crystal & symmetry & case & experimental value & theory & result \\
\hline
ZnGe2As2 & I41/amd & - & - & DFT (r2SCAN) & ρ 5.27 g/cm3; ΔE vs. competing phases 30 meV per atom; cohesive energy 3.15 eV atom⁻¹; DOS(EF) 0.04 per eV per atom \\
Li7AsSe2 & I4/mmm & - & - & r²SCAN+rVV10 & ρ 2.86 g/cm3; ΔE vs. competing phases 29 meV per atom; cohesive energy 3.13 eV atom⁻¹ \\
MgZrIr2 & Fm-3m & - & - & DFT (r2SCAN) & ρ 12.76 g/cm3; ΔE vs. competing phases -75 meV per atom; cohesive energy 6.25 eV atom⁻¹; DOS(EF) 0.08 per eV per atom \\
CdFeO3 & Pnma & - & - & DFT (r2SCAN) & ρ 6.88 g/cm3; cohesive energy 4.20 eV atom⁻¹; DOS(EF) 0.084 per eV per atom \\
YAu2 & I4/mmm & - & - & r²SCAN+rVV10 & ρ 13.02 g/cm3; ΔE vs. competing phases -78 meV per atom; cohesive energy 4.90 eV atom⁻¹; DOS(EF) 0.34 per eV per atom \\
LiRhSe2 & P3m1 & - & - & DFT (r2SCAN) & ρ 5.62 g/cm3; ΔE vs. competing phases 72 meV per atom; cohesive energy 3.81 eV atom⁻¹ \\
Lu2O2Se & P-3m1 & - & - & vdW-DF-cx & ρ 9.54 g/cm3; ΔE vs. competing phases -81 meV per atom \\
SrBe2As2 & P-3m1 & spin polarization neglected & - & DFT (r2SCAN) & ρ 4.44 g/cm3; cohesive energy 3.75 eV atom⁻¹ \\
Cs2BaCaCl6 & Fm-3m & - & - & r²SCAN+rVV10 & ρ 3.04 g/cm3; ΔE vs. competing phases 65 meV per atom; cohesive energy 4.04 eV atom⁻¹ \\
Li3BiN2 & Cm & - & - & DFT (r2SCAN) & ρ 4.54 g/cm3; cohesive energy 2.98 eV atom⁻¹ \\
wurtz-stannite Li2CdSiS4 & - & - & density 2.88 g/cm³ (orthorhombic, X-ray density) & r²SCAN+rVV10 & ρ 2.88 g/cm3; ΔE vs. competing phases -34 meV per atom; cohesive energy 3.85 eV atom⁻¹ \\
Sr3(OH)2F4 & I4/mmm & - & - & r²SCAN+rVV10 & ρ 4.38 g/cm3; cohesive energy 5.03 eV atom⁻¹ \\
MgSb2Te3I2 & P-3m1 & - & - & r²SCAN+rVV10 & ρ 5.50 g/cm3; ΔE vs. competing phases 6 meV per atom; cohesive energy 2.76 eV atom⁻¹ \\
BiOsO4 & P2/c & - & - & DFT (r2SCAN) & ρ 9.83 g/cm3; ΔE vs. competing phases 34 meV per atom; cohesive energy 4.79 eV atom⁻¹ \\
K3Ag3As2 & R-3m & - & - & DFT (r2SCAN) & ρ 4.44 g/cm3; ΔE vs. competing phases -47 meV per atom; cohesive energy 2.56 eV atom⁻¹ \\
Pt2PbBi & P-6m2 & - & - & DFT (r2SCAN) & ρ 14.74 g/cm3; ΔE vs. competing phases 1 meV per atom; cohesive energy 4.41 eV atom⁻¹; DOS(EF) 0.42 per eV per atom \\
NaBF4 (sodium tetrafluoroborate) & P3121 & - & NaBF4 (orthorhombic, Cmcm): density 2.47 g/cm³ (293 K) & DFT (r2SCAN) & ρ 2.62 g/cm3; ΔE vs. competing phases 17 meV per atom; cohesive energy 4.96 eV atom⁻¹ \\
Ta2H (ditantalum hydride) & P-3m1 & - & - & DFT (r2SCAN) & ρ 15.59 g/cm3; ΔE vs. competing phases 256 meV per atom; cohesive energy 6.02 eV atom⁻¹; DOS(EF) 0.69 per eV per atom \\
TiReB & Cmcm & - & - & DFT-PBE & ρ 11.46 g/cm3; cohesive energy 7.16 eV atom⁻¹; DOS(EF) 0.32 per eV per atom \\
Co3Be2Si & P-3m1 & - & - & DFT (r2SCAN) & ρ 6.80 g/cm3; ΔE vs. competing phases 11 meV per atom; cohesive energy 4.83 eV atom⁻¹; DOS(EF) 0.24 per eV per atom \\
KCr(C2O4)2·2H2O & C2/m & - & - & r²SCAN+U+rVV10 & ρ 2.23 g/cm3; ΔE vs. competing phases 58 meV per atom \\
Tl3(TeO3)F & R3 & - & - & r²SCAN+rVV10 & ρ 8.12 g/cm3; ΔE vs. competing phases 16 meV per atom; cohesive energy 3.60 eV atom⁻¹ \\
K2FeZrSe4 & P2/m & - & - & DFT (r2SCAN) & ρ 4.39 g/cm3; ΔE vs. competing phases 72 meV per atom; cohesive energy 4.00 eV atom⁻¹ \\
CuZn(OH)4 & Pc & - & - & r²SCAN+rVV10 & ρ 3.96 g/cm3; ΔE vs. competing phases 35 meV per atom; cohesive energy 3.75 eV atom⁻¹ \\
BaRh & Cmcm & - & - & DFT (r2SCAN) & ρ 6.55 g/cm3; ΔE vs. competing phases 6 meV per atom; cohesive energy 3.96 eV atom⁻¹; DOS(EF) 0.62 per eV per atom \\
tetragonal Ba2CoSi2O7 & - & - & - & DFT-PBEsol & ρ 4.63 g/cm3 \\
Cs2MoO2F4 & Imm2 & - & - & r²SCAN+rVV10 & ρ 4.28 g/cm3; ΔE vs. competing phases 23 meV per atom; cohesive energy 4.69 eV atom⁻¹ \\
Tc2CoBe3 & P63/mmc & - & - & DFT (r2SCAN) & ρ 7.80 g/cm3; ΔE vs. competing phases -9 meV per atom; cohesive energy 5.11 eV atom⁻¹; DOS(EF) 0.48 per eV per atom \\
Sc2Pt2In & C2/c & - & - & DFT (r2SCAN) & ρ 10.23 g/cm3; ΔE vs. competing phases 102 meV per atom; cohesive energy 5.40 eV atom⁻¹; DOS(EF) 0.60 per eV per atom \\
Ba2Fe2O5 (dibarium ferrite) & Pbam & - & - & r²SCAN+U & ρ 5.99 g/cm3 \\
LiSnS2 & R-3m & - & - & r²SCAN+rVV10 & ρ 4.12 g/cm3; ΔE vs. competing phases 86 meV per atom; cohesive energy 3.66 eV atom⁻¹; DOS(EF) 0.34 per eV per atom \\
HgGa2Te2Br4 & P2/m & - & - & r²SCAN+rVV10 & ρ 5.09 g/cm3; ΔE vs. competing phases 45 meV per atom; cohesive energy 2.60 eV atom⁻¹ \\